Calculated properties

Crystal & Symmetry & Case & Theory & Result & experiment \\
\hline
GaAlAsN & P3m1 & - & r2SCAN & 298.15 K entropy 94.52 J/(mol K) & - \\
NpFe2Ge2 & C2/m & - & r2SCAN & ΔE$_{hull}$ 0.0 meV per atom; E$_{coh}$ per atom 4.64 eV per atom; N(E$_F$) 0.51 per eV per atom; γ$_{band}$ 6.05 mJ/(mol K²); density ρ 9.52 g/cm3; heat of formation with spin-orbit effects included -0.321 eV per atom & - \\
Al$_4$AuCa$_2$Pd & Amm2 & - & r2SCAN & ΔE$_{hull}$ 23 meV per atom; E$_{coh}$ per atom 3.92 eV per atom; N(E$_F$) 0.36 per eV per atom; γ$_{band}$ 6.88 mJ/(mol K²); density ρ 5.08 g/cm3; heat of formation with spin-orbit effects included -0.674 eV per atom & - \\
RuTi$_2$ & Fmmm & - & PBEsol+DMFT & coefficient of the T-linear term in the electronic heat capacity 8.334 mJ/(mol K²) & - \\
Au$_5$Ca$_4$Cu$_2$ & P2/m & - & r2SCAN & ΔE$_{hull}$ 70 meV per atom; E$_{coh}$ per atom 3.63 eV per atom; N(E$_F$) 0.32 per eV per atom; γ$_{band}$ 8.1 mJ/(mol K²); density ρ 8.76 g/cm3; heat of formation with spin-orbit effects included -0.611 eV per atom & - \\
Nb$_2$Rh$_5$Ta & Pbam & - & r2SCAN & ΔE$_{hull}$ 46 meV per atom; E$_{coh}$ per atom 6.51 eV per atom; N(E$_F$) 0.82 per eV per atom; γ$_{band}$ 15.36 mJ/(mol K²); density ρ 12.01 g/cm3; heat of formation with spin-orbit effects included -0.509 eV per atom & - \\
GaZrSe & P4/nmm & - & r2SCAN & ΔE$_{hull}$ 33 meV per atom; E$_{coh}$ per atom 4.77 eV per atom; N(E$_F$) 0.49 per eV per atom; γ$_{band}$ 3.42 mJ/(mol K²); density ρ 6.85 g/cm3 & - \\
BiRuS & P2$_1$/c & - & r2SCAN & molar heat capacity at constant volume at 50 K 17.4 J/(mol K); molar heat capacity at constant volume at 100 K 40.5 J/(mol K); molar heat capacity at constant volume at 200 K 61.2 J/(mol K); molar heat capacity at constant volume at 298 K 68.1 J/(mol K); molar heat capacity at constant volume at 600 K 72.9 J/(mol K); molar heat capacity at constant volume at 1000 K 74.1 J/(mol K) & - \\
BaY2Si2O7F2 & P-1 & - & r2SCAN & molar heat capacity at constant volume at 50 K 41 J/(mol K); molar heat capacity at constant volume at 100 K 111 J/(mol K); molar heat capacity at constant volume at 200 K 204 J/(mol K); molar heat capacity at constant volume at 298 K 255 J/(mol K); molar heat capacity at constant volume at 600 K 315 J/(mol K); molar heat capacity at constant volume at 1000 K 336 J/(mol K) & - \\
layered perovskite Sr2RuO4 & I4/mmm & - & r2SCAN & ΔE$_{hull}$ 0.0 meV per atom; E$_{coh}$ per atom 5.39 eV per atom; N(E$_F$) 0.22 per eV per atom; γ$_{band}$ 3.64 mJ/(mol K²); density ρ 5.88 g/cm3 & Sommerfeld coefficient 38.99 mJ/(mol K²) (K2NiF4-type, specific heat), density 5.911 g/cm³ (K2NiF4 type) \\
BaSnS2 & P21/c & - & r²SCAN+rVV10 & molar heat capacity at constant volume at 50 K 38.4 J/(mol K); molar heat capacity at constant volume at 100 K 67.6 J/(mol K); molar heat capacity at constant volume at 200 K 88.8 J/(mol K); molar heat capacity at constant volume at 298 K 94.4 J/(mol K); molar heat capacity at constant volume at 600 K 98.4 J/(mol K); molar heat capacity at constant volume at 1000 K 99.2 J/(mol K) & - \\
CoCu$_2$S$_4$Sn & I$\bar{4}$2m & - & r2SCAN & lattice vibrational entropy at 50 K 28.0 J/(mol K); lattice vibrational entropy at 100 K 82.4 J/(mol K); lattice vibrational entropy at 200 K 177.6 J/(mol K); lattice vibrational entropy at 298 K 246.4 J/(mol K); lattice vibrational entropy at 600 K 378.4 J/(mol K); lattice vibrational entropy at 1000 K 479.2 J/(mol K) & - \\
Ni2Si3 & P63/mmc & - & PBEsol+DMFT & coefficient of the T-linear term in the electronic heat capacity 3.220 mJ/(mol K²) & - \\
NiPtTa$_3$ & Fmm2 & - & PBEsol+DMFT & coefficient of the T-linear term in the electronic heat capacity 8.745 mJ/(mol K²) & - \\
AgCuO$_4$V & Pnma & - & r2SCAN & molar heat capacity at constant volume at 50 K 33.6 J/(mol K); molar heat capacity at constant volume at 100 K 71.4 J/(mol K); molar heat capacity at constant volume at 200 K 114.8 J/(mol K); molar heat capacity at constant volume at 298 K 136.5 J/(mol K); molar heat capacity at constant volume at 600 K 161.7 J/(mol K); molar heat capacity at constant volume at 1000 K 169.4 J/(mol K) & - \\
AuZn$_3$ & P6$_3$/mmc & - & r2SCAN & ΔE$_{hull}$ 20 meV per atom; E$_{coh}$ per atom 2.12 eV per atom; N(E$_F$) 0.20 per eV per atom; γ$_{band}$ 1.84 mJ/(mol K²); density ρ 10.13 g/cm3; heat of formation with spin-orbit effects included -0.179 eV per atom & AuZn3 (Pm-3n): formation enthalpy -93.8 kJ/mol (298 K) \\
FeGa$_2$Ir$_4$Mn & P4/mmm & - & r2SCAN & ΔE$_{hull}$ 0.0 meV per atom; E$_{coh}$ per atom 5.70 eV per atom; N(E$_F$) 0.20 per eV per atom; γ$_{band}$ 3.76 mJ/(mol K²); density ρ 15.35 g/cm3; heat of formation with spin-orbit effects included -0.423 eV per atom & - \\
Fe2Rh3 & C2/m & - & r2SCAN & ΔE$_{hull}$ 120 meV per atom; E$_{coh}$ per atom 5.20 eV per atom; N(E$_F$) 0.96 per eV per atom; γ$_{band}$ 11.30 mJ/(mol K²); density ρ 10.46 g/cm3 & - \\
Ge2S3 & Pnma & - & r²SCAN+rVV10 & lattice vibrational entropy at 50 K 17.0 J/(mol K); lattice vibrational entropy at 100 K 47.0 J/(mol K); lattice vibrational entropy at 200 K 105.0 J/(mol K); lattice vibrational entropy at 298 K 148.0 J/(mol K); lattice vibrational entropy at 600 K 230.5 J/(mol K); lattice vibrational entropy at 1000 K 293.5 J/(mol K) & - \\
Ti12NiGa3 & Pmmm & - & r2SCAN & ΔE$_{hull}$ 8 meV per atom; E$_{coh}$ per atom 4.64 eV per atom; N(E$_F$) 0.72 per eV per atom; γ$_{band}$ 27.2 mJ/(mol K²); density ρ 5.52 g/cm3 & - \\
CuPd$_3$Pt$_4$ & C2/m & - & r2SCAN & ΔE$_{hull}$ 15 meV per atom; E$_{coh}$ per atom 4.94 eV per atom; N(E$_F$) 1.33 per eV per atom; γ$_{band}$ 25.04 mJ/(mol K²); density ρ 16.42 g/cm3; heat of formation with spin-orbit effects included -0.072 eV per atom & - \\
Zr2Fe & I4/mcm & - & PBEsol+DMFT & coefficient of the T-linear term in the electronic heat capacity 7.551 mJ/(mol K²) & - \\
In$_2$MgSr & Cmcm & - & r2SCAN & ΔE$_{hull}$ 53 meV per atom; E$_{coh}$ per atom 2.49 eV per atom; N(E$_F$) 0.40 per eV per atom; γ$_{band}$ 3.76 mJ/(mol K²); density ρ 5.02 g/cm3 & - \\
B$_2$Co$_3$Sm & P6/mmm & - & PBEsol+DMFT & coefficient of the T-linear term in the electronic heat capacity 9.714 mJ/(mol K²) & - \\
Ca$_2$O$_4$Sn & Imma & - & r2SCAN & molar heat capacity at constant volume at 50 K 16.1 J/(mol K); molar heat capacity at constant volume at 100 K 52.5 J/(mol K); molar heat capacity at constant volume at 200 K 110.6 J/(mol K); molar heat capacity at constant volume at 298 K 138.6 J/(mol K); molar heat capacity at constant volume at 600 K 164.5 J/(mol K); molar heat capacity at constant volume at 1000 K 170.8 J/(mol K) & - \\
LiO$_3$Ru & R$\bar{3}$c & - & PBEsol+DMFT & coefficient of the T-linear term in the electronic heat capacity 10.850 mJ/(mol K²) & - \\
RuTa$_3$ & Pm$\bar{3}$n & - & r2SCAN & ΔE$_{hull}$ 15 meV per atom; E$_{coh}$ per atom 7.84 eV per atom; N(E$_F$) 0.64 per eV per atom; γ$_{band}$ 6.04 mJ/(mol K²); density ρ 15.8 g/cm3; heat of formation with spin-orbit effects included -0.302 eV per atom & - \\
Ca2Mg7 & R-3m & - & r2SCAN & ΔE$_{hull}$ 28 meV per atom; E$_{coh}$ per atom 1.85 eV per atom; N(E$_F$) 0.52 per eV per atom; γ$_{band}$ 10.98 mJ/(mol K²); density ρ 1.70 g/cm3 & - \\
NbMo2Si6 & C222 & -2% biaxial strain in the (001) plane & PBEsol+DMFT & coefficient of the T-linear term in the electronic heat capacity 7.101 mJ/(mol K²) & - \\
S$_4$Se$_2$VZr$_2$ & P3m1 & at p = 6 GPa & PBEsol+DMFT & coefficient of the T-linear term in the electronic heat capacity 14.796 mJ/(mol K²) & - \\
HfMoSi & Ima2 & - & PBEsol+DMFT & coefficient of the T-linear term in the electronic heat capacity 3.438 mJ/(mol K²) & - \\
Ta5Ge3 & I4/mcm & - & r2SCAN & ΔE$_{hull}$ 21 meV per atom; E$_{coh}$ per atom 6.82 eV per atom; N(E$_F$) 0.41 per eV per atom; γ$_{band}$ 7.76 mJ/(mol K²); density ρ 14.15 g/cm3; heat of formation with spin-orbit effects included -0.413 eV per atom & - \\